Simulation summary

LuBi$_{2}$O$_{4}$Cl (No. 123) by DFT-HSE06 → cell volume 131.5 Å³, number of atoms in the cell 8, volume per atom 16.44 Å³
MnCr2Co (P3m1) by DFT-PBEsol → cell volume 42.76 Å³, number of atoms in the cell 4, volume per atom 10.69 Å³
C49 HfSi$_{2}$ by DFT-PBEsol → volume of the conventional unit cell 190.3 Å³, number of formula units Z 4
Pd$_{4}$Pt$_{2}$In (No. 12) by DFT-r2SCAN → cell volume V (14 atoms) 217.8 Å³
AgGa$_{3}$AsPSe$_{2}$ (No. 1) by DFT-PBEsol → unit cell volume (Z = 3) 547.4 Å³
ZrV$_{2}$S$_{5}$ (No. 11) by r²SCAN+rVV10 → conventional cell volume 620.5 Å³, number of formula units Z 4
Sc$_{2}$Tc$_{3}$Si (No. 194) by DFT-r2SCAN → unit-cell volume (Z = 2) 195.8 Å³
BaAlSiF (No. 129) by DFT-r2SCAN → unit cell volume 174.6 Å³, number of atoms in the cell 8, volume per atom 21.82 Å³
ordered Mo$_{0.5}$W$_{1.5}$OsTe$_{4}$ (No. 1) by PET-OMAD-S (machine-learned potential) → unit cell volume 347.7 Å³, number of atoms in the cell 14
K2CdSnS4 (I-4) by SCAN+rVV10 → unit cell volume (16 atoms) 446.8 Å³
Ga5AsSb4 (R3m) by WC → unit cell volume (hexagonal axes) 838.8 Å³, number of formula units Z 3
HfZr$_{2}$NbO$_{8}$ (No. 166) by DFT-PBEsol → cell volume V (hexagonal axes) 380.9 Å³, number of formula units Z 3, volume per atom 10.58 Å³
Tl2InBr3 (Amm2) by r²SCAN+rVV10 → unit-cell volume 775.7 Å³, number of formula units Z 4, volume per atom 32.32 Å³
Ni$_{2}$InBi (No. 99) by DFT-r2SCAN → cell volume (Z = 1) 70.93 Å³
InBiSe$_{2}$ (No. 8) by DFT-HSE06 → cell volume (Z = 2) 242.3 Å³, volume per atom 30.29 Å³
Zr$_{3}$VF$_{15}$ (No. 167) by r²SCAN+U → unit cell volume (hexagonal axes, Z = 6) 1368 Å³, volume per atom 12.00 Å³